DFT results

Ru₆Zr₅Y [Cmmm] by DFT-r2SCAN -> interband ε2 (3 eV) 19, interband ε2 (5 eV) 13